Calculations on amorphous Si₀.₅₇Ca₀.₄₃OxNy (N/(N+O) = 0.31) with r2SCAN+rVV10 (remark: a learned potential made the glass; this method failed its lab check; its conductivities tend to be low) yield a thermal conductivity at room temperature from Allen-Feldman theory of 0.885 W/(m K) and a thermal diffusivity at room temperature of 0.428 mm²/s. With B1WC, we obtain for monoclinic RuAsTe in P2₁/c, monoclinic a theoretical E_gap of 0.97 eV. With DFT (PBEsol), we obtain for Cs3AsS4 in I-43m (remark: doubtful: the cell is unstable against strain in DFT) a c11 of 32.71 GPa, a c12 of 4.73 GPa and a c44 of -5.08 GPa. With DFT (LDA), we obtain for RhAg3Pd2 in P4/mmm a net magnetic moment μ of 0.10 μB per atom. With hybrid DFT (HSE06), we obtain for interstitial H in Ba3ZnNb2O9 in P-3m1 a (+/0) CTL above the VBM of 3.99 eV, a (+/0) CTL below the CBM of 0.36 eV, a (0/-) CTL above the VBM of 4.29 eV and a (0/-) CTL below the CBM of 0.06 eV. Calculations on orthorhombic ZrMoGe₄ in Cmmm, orthorhombic with SevenNet-0 (machine-learned potential) yield an average volume per atom of 16.9 Å^3/atom. Calculations on monoclinic Ca₃In₃Ga in C2/m, monoclinic with DFT (r2SCAN) yield a mean Bader atomic volume of calcium of 16.3 Å^3, a mean Bader atomic volume of indium of 39.7 Å^3 and a mean Bader atomic volume of gallium of 28.2 Å^3. With DFT (r2SCAN), we obtain for cubic titanium(IV) sulfide a minimum optical phonon frequency ω_min at the Γ point (imaginary modes negative) of -58.43 cm-1. Calculations on monoclinic C₁₀H₁₆N₂O₃Se₄ in C2/c, monoclinic with HSE06+D3(BJ) yield a theoretical E_gap of 3.39 eV. With DFT (r2SCAN), we obtain for tetragonal SrCaMo₂O₈ in I-4m2, tetragonal a largest linear electro-optic coefficient of 1.14 pm/V, a maximum electro-optic figure of merit n³r of 5.92 pm/V and a max. EO figure of merit n³r/ε_r (ε_r parallel to the field) of 0.56 pm/V. With r2SCAN+rVV10, we obtain for triclinic C₁₁H₁₃NO₃S in P-1, triclinic a mean Bader atomic volume of carbon of 9.1 Å^3, a mean Bader atomic volume of hydrogen of 6.2 Å^3, a mean Bader atomic volume of oxygen of 14.7 Å^3, a mean Bader atomic volume of nitrogen of 13.6 Å^3 and a mean Bader atomic volume of sulfur of 31.7 Å^3. With r2SCAN+rVV10, we obtain for orthorhombic MnSbSe₂Br in Pnma, orthorhombic (remark: without LO-TO splitting) a highest Γ-point phonon frequency of 226 cm-1.